{"compound": "W2MoCo", "space_group": "#166", "method": "HSE06", "remark": "another spin order may be lower", "total spin moment [μB/formula unit]": 1.82}